Ag(C2H6N2S)(CN) (P-1) by HSE => calculated band gap 4.25 eV
Nb2O11Sr6 (P1) by HSE => calculated band gap 5.05 eV